Crystal & Space group & System & Functional & Remark & Result & expt. \\
\hline
iodine(I) fluoride & Cmcm, orthorhombic & - & HSE06+D3 & - & min. optical phonon freq. at Γ (imag. as negative) 14.94 cm⁻¹ & - \\
As$_{2}$GeO$_{7}$ & P$\bar{1}$, triclinic & for T = 600 K & r2SCAN meta-GGA & - & intragrain lattice thermal conductivity along a for a grain size of 100 nm 3.7 W/(m K); grain-interior phonon thermal conductivity parallel to b at 100 nm grain size 2.6 W/(m K); lattice thermal conductivity κ$_{L}$ of an individual 100 nm crystallite along the c axis 2.3 W/(m K) & - \\
calcium pernitride & C2/c, monoclinic & - & r2SCAN meta-GGA & - & ρλ figure of merit along the worst transport axis 368 ×10⁻¹⁶ Ω m² & - \\
Ta$_{5}$Si$_{3}$(101) [I4/mcm]/Ti$_{3}$Al(0001) [P6$_{3}$/mmc] junction & - & - & r2SCAN+rVV10 & - & work of separation per unit area 4.36 J m-2; shortest interfacial contact distance 2.57 Å; V$_{CPD}$ -0.08 eV & - \\
hexagonal zinc(II) selenide & - & under uniaxial strain of -2.25% in the [1$\bar{1}$00] direction & HSE06 hybrid DFT & - & m$_{e}$* 0.13 m0 & unstrained ZnSe (F-43m): electron mass = 0.14 m_e (298 K) \\
Ge–Te–Se glass (26 at.% Ge, 50 at.% Te and 24 at.% Se) & - & - & r2SCAN+rVV10 & a learned potential made the glass & mass per unit volume 5.00 g/cm³ & - \\
KO$_{2}$Sc(11$\bar{2}$0) & P6$_{3}$/mmc, hexagonal & 8.0-Å-thick slab & DFT (PBEsol) & - & surface ionization potential (IP) 3.34 eV & - \\
MoO$_{7}$TeZn$_{2}$(101) & P2$_{1}$, monoclinic & outermost layer O, subsurface OTe, MoO, 2 O, ZnO$_{2}$ and Zn, from the bulk band edges & HSE06 hybrid DFT & - & E$_{vac}$ − E$_{CBM}$ 3.63 eV & - \\